DFT results

Heusler LuNi2Sn in Fm-3m; GGA-PBEsol; min. optical phonon freq. at Γ (imag. as negative): 98.05 cm-1; directionally averaged linear coefficient of thermal expansion (CTE) at 300 K: 14.73 ppm/K; macroscopic Grüneisen parameter at 300 K: 2.286; Cp (300 K): 101.24 J/(mol K); 298.15 K entropy: 159.00 J/(mol K)